Calculated properties

According to r2SCAN, CaMnGa3 in I-4m2 has a Ca 3d PDOS at EF (states/eV/Ca atom) of 0.18, a Mn 3d PDOS at EF (states/eV/Mn atom) of 0.43, a Ga 4s PDOS at EF (states/eV/Ga atom) of 0.033 and a Ga 4p PDOS at EF (states/eV/Ga atom) of 0.19.
According to r2SCAN, Ba2Ir3As4 in Fmmm has a Ba 5d PDOS at EF (states/eV/Ba atom) of 0.47, an Ir 5d PDOS at EF (states/eV/Ir atom) of 0.93, an As 4s PDOS at EF (states/eV/As atom) of 0.018 and an As 4p PDOS at EF (states/eV/As atom) of 0.61.
According to r2SCAN, Sc6RhGa5 in Cmmm has a Sc 3d PDOS at EF (states/eV/Sc atom) of 0.47, a Rh 4d PDOS at EF (states/eV/Rh atom) of 0.55, a Ga 4s PDOS at EF (states/eV/Ga atom) of 0.039 and a Ga 4p PDOS at EF (states/eV/Ga atom) of 0.17.
According to r2SCAN, monoclinic Ca2Au2InGa3 in Cm, No. 8 has a Ca 3d PDOS at EF (states/eV/Ca atom) of 0.27, an Au 5d PDOS at EF (states/eV/Au atom) of 0.062, an In 5s PDOS at EF (states/eV/In atom) of 0.042, an In 5p PDOS at EF (states/eV/In atom) of 0.27, a Ga 4s PDOS at EF (states/eV/Ga atom) of 0.043 and a Ga 4p PDOS at EF (states/eV/Ga atom) of 0.28.
According to r2SCAN, orthorhombic Ag5Ga3 in Pmm2, No. 25 has an Ag 4d PDOS at EF (states/eV/Ag atom) of 0.045, a Ga 4s PDOS at EF (states/eV/Ga atom) of 0.12 and a Ga 4p PDOS at EF (states/eV/Ga atom) of 0.29.
According to r2SCAN, monoclinic Ba3Au4Zn7 in C2/m, No. 12 has a Ba 5d PDOS at EF (states/eV/Ba atom) of 0.67, an Au 5d PDOS at EF (states/eV/Au atom) of 0.049 and a Zn 3d PDOS at EF (states/eV/Zn atom) of 0.005.
At the r²SCAN+rVV10 level, tetragonal EuPb2Bi in P4/mmm, No. 123 shows a Eu 5d PDOS at EF (states/eV/Eu atom) of 0.42, a Eu 4f PDOS at EF (states/eV/Eu atom) of 0.38, a Pb 6s PDOS at EF (states/eV/Pb atom) of 0.049, a Pb 6p PDOS at EF (states/eV/Pb atom) of 0.57, a Bi 6s PDOS at EF (states/eV/Bi atom) of 0.067 and a Bi 6p PDOS at EF (states/eV/Bi atom) of 0.34.
At the r2SCAN level, trigonal HfZr2Mn9 in P3m1, No. 156 shows a Hf 5d PDOS at EF (states/eV/Hf atom) of 0.73, a Zr 4d PDOS at EF (states/eV/Zr atom) of 0.97 and a Mn 3d PDOS at EF (states/eV/Mn atom) of 0.49.
At the r2SCAN level, tetragonal TiNi2Cu in I4/mmm, No. 139 shows a Ti 3d PDOS at EF (states/eV/Ti atom) of 0.73, a Ni 3d PDOS at EF (states/eV/Ni atom) of 0.23 and a Cu 3d PDOS at EF (states/eV/Cu atom) of 0.11.
According to r²SCAN+U, Cu3Co4ZrO12 in Immm has a Cu 3d PDOS at EF (states/eV/Cu atom) of 0.12, a Co 3d PDOS at EF (states/eV/Co atom) of 0.066, a Zr 4d PDOS at EF (states/eV/Zr atom) of 0.013 and an O 2p PDOS at EF (states/eV/O atom) of 0.066.
According to r2SCAN, orthorhombic Li7CuSi2 in Pnma, No. 62 has a Cu 3d PDOS at EF (states/eV/Cu atom) of 0.048 and a Si 3p PDOS at EF (states/eV/Si atom) of 0.30.
According to r2SCAN, Ag2Au3In2 in C2/m has an Ag 4d PDOS at EF (states/eV/Ag atom) of 0.049, an Au 5d PDOS at EF (states/eV/Au atom) of 0.080, an In 5s PDOS at EF (states/eV/In atom) of 0.15 and an In 5p PDOS at EF (states/eV/In atom) of 0.38.
At the r2SCAN level, Ni2CoSb in P4/mmm shows a Ni 3d PDOS at EF (states/eV/Ni atom) of 0.25, a Co 3d PDOS at EF (states/eV/Co atom) of 0.34, a Sb 5s PDOS at EF (states/eV/Sb atom) of 0.026 and a Sb 5p PDOS at EF (states/eV/Sb atom) of 0.24.
According to r2SCAN, hexagonal YCuPb in P63mc, No. 186 has an Y 4d PDOS at EF (states/eV/Y atom) of 0.23, a Cu 3d PDOS at EF (states/eV/Cu atom) of 0.032, a Pb 6s PDOS at EF (states/eV/Pb atom) of 0.003 and a Pb 6p PDOS at EF (states/eV/Pb atom) of 0.069.
According to r2SCAN, orthorhombic Fe2PtCu in Cmmm, No. 65 has a Fe 3d PDOS at EF (states/eV/Fe atom) of 0.61, a Pt 5d PDOS at EF (states/eV/Pt atom) of 0.23 and a Cu 3d PDOS at EF (states/eV/Cu atom) of 0.11.
According to r2SCAN, hexagonal Ta2IrGa3 in P63/mmc, No. 194 has a Ta 5d PDOS at EF (states/eV/Ta atom) of 0.72, an Ir 5d PDOS at EF (states/eV/Ir atom) of 0.62, a Ga 4s PDOS at EF (states/eV/Ga atom) of 0.009 and a Ga 4p PDOS at EF (states/eV/Ga atom) of 0.10.
At the r2SCAN level, rhombohedral CaPt12B6 in R-3m, No. 166 shows a Ca 3d PDOS at EF (states/eV/Ca atom) of 0.096, a Pt 5d PDOS at EF (states/eV/Pt atom) of 0.30 and a B 2p PDOS at EF (states/eV/B atom) of 0.20.
According to r2SCAN, covellite CuS in P63/mmc has a Cu 3d PDOS at EF (states/eV/Cu atom) of 0.24 and a S 3p PDOS at EF (states/eV/S atom) of 0.29.
According to r²SCAN+rVV10, monoclinic Ba4RhCu in P2/m, No. 10 has a Ba 5d PDOS at EF (states/eV/Ba atom) of 0.53, a Rh 4d PDOS at EF (states/eV/Rh atom) of 0.070 and a Cu 3d PDOS at EF (states/eV/Cu atom) of 0.013.
At the r2SCAN level, orthorhombic Co2In2Ga in Immm, No. 71 shows a Co 3d PDOS at EF (states/eV/Co atom) of 0.49, an In 5s PDOS at EF (states/eV/In atom) of 0.036, an In 5p PDOS at EF (states/eV/In atom) of 0.18, a Ga 4s PDOS at EF (states/eV/Ga atom) of 0.043 and a Ga 4p PDOS at EF (states/eV/Ga atom) of 0.16.
At the r2SCAN level, orthorhombic Ca3Pd6Sn5 in Pmmn, No. 59 shows a Ca 3d PDOS at EF (states/eV/Ca atom) of 0.31, a Pd 4d PDOS at EF (states/eV/Pd atom) of 0.26, a Sn 5s PDOS at EF (states/eV/Sn atom) of 0.053 and a Sn 5p PDOS at EF (states/eV/Sn atom) of 0.54.
According to r²SCAN+rVV10, La2AuN in Pnma has a La 5d PDOS at EF (states/eV/La atom) of 0.59, a La 4f PDOS at EF (states/eV/La atom) of 0.058, an Au 5d PDOS at EF (states/eV/Au atom) of 0.040 and a N 2p PDOS at EF (states/eV/N atom) of 0.090.
According to r²SCAN+U+rVV10, RbV4Cl11 in Pmma has a V 3d PDOS at EF (states/eV/V atom) of 0.56 and a Cl 3p PDOS at EF (states/eV/Cl atom) of 0.039.
According to r2SCAN, La2Pd4Ga3Sn in P-4m2 has a La 5d PDOS at EF (states/eV/La atom) of 0.84, a La 4f PDOS at EF (states/eV/La atom) of 0.089, a Pd 4d PDOS at EF (states/eV/Pd atom) of 0.23, a Ga 4s PDOS at EF (states/eV/Ga atom) of 0.061, a Ga 4p PDOS at EF (states/eV/Ga atom) of 0.67 and a Sn 5s PDOS at EF (states/eV/Sn atom) of 0.025.
At the r2SCAN level, cubic Fe4RhPt in F-43m, No. 216 shows a Fe 3d PDOS at EF (states/eV/Fe atom) of 0.44, a Rh 4d PDOS at EF (states/eV/Rh atom) of 0.45 and a Pt 5d PDOS at EF (states/eV/Pt atom) of 0.22.
At the r2SCAN level, orthorhombic ScPdGa in Pnma, No. 62 shows a Sc 3d PDOS at EF (states/eV/Sc atom) of 0.60, a Pd 4d PDOS at EF (states/eV/Pd atom) of 0.17, a Ga 4s PDOS at EF (states/eV/Ga atom) of 0.031 and a Ga 4p PDOS at EF (states/eV/Ga atom) of 0.46.
According to r2SCAN, cubic Ti6Al2C in Fm-3m, No. 225 has a Ti 3d PDOS at EF (states/eV/Ti atom) of 1.47, an Al 3p PDOS at EF (states/eV/Al atom) of 0.30 and a C 2p PDOS at EF (states/eV/C atom) of 0.26.
According to r2SCAN, tetragonal FeAuZn in P4/nmm, No. 129 has a Fe 3d PDOS at EF (states/eV/Fe atom) of 0.53, an Au 5d PDOS at EF (states/eV/Au atom) of 0.066 and a Zn 3d PDOS at EF (states/eV/Zn atom) of 0.009.
At the r2SCAN level, tetragonal MoIrZn2 in P4mm, No. 99 shows a Mo 4d PDOS at EF (states/eV/Mo atom) of 0.81, an Ir 5d PDOS at EF (states/eV/Ir atom) of 0.33 and a Zn 3d PDOS at EF (states/eV/Zn atom) of 0.010.
At the r2SCAN level, La2Zr3Ge4 in P21/c shows a La 5d PDOS at EF (states/eV/La atom) of 0.71, a La 4f PDOS at EF (states/eV/La atom) of 0.071, a Zr 4d PDOS at EF (states/eV/Zr atom) of 1.04, a Ge 4s PDOS at EF (states/eV/Ge atom) of 0.009 and a Ge 4p PDOS at EF (states/eV/Ge atom) of 0.12.
At the r2SCAN level, tetragonal Ti5NbPd4 in P4/mmm, No. 123 shows a Ti 3d PDOS at EF (states/eV/Ti atom) of 1.22, a Nb 4d PDOS at EF (states/eV/Nb atom) of 0.85 and a Pd 4d PDOS at EF (states/eV/Pd atom) of 0.24.
According to r²SCAN+U, orthorhombic BiMoO4 in Cmcm, No. 63 has a Bi 6s PDOS at EF (states/eV/Bi atom) of 0.001, a Bi 6p PDOS at EF (states/eV/Bi atom) of 0.023, a Mo 4d PDOS at EF (states/eV/Mo atom) of 0.29 and an O 2p PDOS at EF (states/eV/O atom) of 0.049.